DFT results

According to DFT-LDA, ZnSbS₃ [C2/m, No. 12] has a volume of the conventional unit cell (Z = 4) of 437.1 Å³.
According to PET-OMat-S (machine-learned potential), La₈AsP₂NS₃ [C2/m, No. 12] has a volume of the conventional unit cell of 827.3 Å³ and a number of formula units Z of 2.